Simulation summary

r²SCAN predicts that Hf4InZr3 [Immm] has a colour parameter L* of 81, an a* value of -3, a color parameter b* of 9 and a chroma C* of 9.
r²SCAN gives Au5MgZn4 [P4/mmm] a colour parameter L* of 89, an a* value of 1, a color parameter b* of 0.00 and a chroma C* of 1.
r²SCAN gives GePt9Sc2 [P4/mmm] a colour parameter L* of 81, an a* value of -1, a color parameter b* of -3 and a chroma C* of 3.
r²SCAN gives Y2Zr3Si4 [P21/c] a colour parameter L* of 72, an a* value of 1, a color parameter b* of 3 and a chroma C* of 3.
r²SCAN predicts that Ag2Al7Ca2La [R-3m] has a colour parameter L* of 81, an a* value of -2, a color parameter b* of 3 and a chroma C* of 4.
r²SCAN predicts that AsNb2Ta [I-4] has a colour parameter L* of 79, an a* value of 0.00, a color parameter b* of 1 and a chroma C* of 1.
r²SCAN gives Cu2GeSe3 [P31m] a colour parameter L* of 62, an a* value of -3, a color parameter b* of 1 and a chroma C* of 3.
r²SCAN gives Ca3Ge4La3 [Amm2] a colour parameter L* of 75, an a* value of 0.00, a color parameter b* of 0.00 and a chroma C* of 0.00.
r²SCAN predicts that Al2EuGa2 [I4/mmm] has a colour parameter L* of 79, an a* value of -2, a color parameter b* of -4 and a chroma C* of 5.
r²SCAN predicts that Al6BaPt4 [P-6m2] has a colour parameter L* of 80, an a* value of 1, a color parameter b* of 6 and a chroma C* of 6.
r²SCAN gives Ge3La2Pt4Zn [P-4m2] a colour parameter L* of 73, an a* value of 2, a color parameter b* of 3 and a chroma C* of 4.
r2SCAN+rVV10 gives GaRbSnTe3 [Cmcm] a colour parameter L* of 65, an a* value of 2, a color parameter b* of -2 and a chroma C* of 3.
r2SCAN+rVV10 predicts that At3Ba4P [Cmmm] has a colour parameter L* of 42, an a* value of -11, a color parameter b* of -7 and a chroma C* of 13.
r²SCAN gives PdPtSb2 [P-3m1] a colour parameter L* of 85, an a* value of -2, a color parameter b* of 10 and a chroma C* of 11.
r²SCAN gives Pd9SnZr2 [P4/mmm] a colour parameter L* of 83, an a* value of -3, a color parameter b* of -2 and a chroma C* of 4.
r2SCAN+rVV10 predicts that AsCu7 [Pmmn] has a colour parameter L* of 86, an a* value of 0.00, a color parameter b* of 9 and a chroma C* of 9.
r²SCAN predicts that GeSc [Immm] has a colour parameter L* of 75, an a* value of 2, a color parameter b* of 4 and a chroma C* of 4.
r²SCAN predicts that HfIr2LaTi [I-4m2] has a colour parameter L* of 75, an a* value of 3, a color parameter b* of 6 and a chroma C* of 6.
r²SCAN gives AlIr5Nb4 [P4/mmm] a colour parameter L* of 79, an a* value of -3, a color parameter b* of -2 and a chroma C* of 4.
r²SCAN gives Cu3Mg2Pt [R-3m] a colour parameter L* of 84, an a* value of 5, a color parameter b* of 5 and a chroma C* of 7.
r²SCAN predicts that MnSe2Zr6 [P-62m] has a colour parameter L* of 80, an a* value of -1, a color parameter b* of 4 and a chroma C* of 4.
r2SCAN+U+rVV10 predicts that Cl4CrIn2 [I4/mmm] has a colour parameter L* of 44, an a* value of -2, a color parameter b* of -2 and a chroma C* of 3.
r²SCAN gives Ag2Al2Zn7 [C2/m] a colour parameter L* of 89, an a* value of 0.00, a color parameter b* of -1 and a chroma C* of 2.
r²SCAN gives FeGa2Rh [P4/mmm] a colour parameter L* of 77, an a* value of 2, a color parameter b* of 3 and a chroma C* of 4.
r²SCAN predicts that InMnRh2 [P4/mmm] has a colour parameter L* of 77, an a* value of -1, a color parameter b* of 8 and a chroma C* of 8.
r²SCAN predicts that YMg5Au6 [P2/m] has a colour parameter L* of 92, an a* value of -1, a color parameter b* of 4 and a chroma C* of 4.
r²SCAN gives NbNiPZr [P2_1/m] a colour parameter L* of 75, an a* value of 0.00, a color parameter b* of 1 and a chroma C* of 1.
r²SCAN predicts that CuLaRhSn2 [P4/nmm] has a colour parameter L* of 79, an a* value of -1, a color parameter b* of 5 and a chroma C* of 5.
r2SCAN+rVV10 predicts that AsSeSn3Te [P2_1/m] has a colour parameter L* of 82, an a* value of -3, a color parameter b* of -2 and a chroma C* of 3.
r2SCAN+rVV10 predicts that AgBiSn2 [P4/mmm] has a colour parameter L* of 92, an a* value of -1, a color parameter b* of 1 and a chroma C* of 2.
r²SCAN gives MgRh3B [P63/mmc] a colour parameter L* of 83, an a* value of 0.00, a color parameter b* of 2 and a chroma C* of 2.
r²SCAN gives YAuZnIn [F-43m] a colour parameter L* of 84, an a* value of 2, a color parameter b* of 4 and a chroma C* of 4.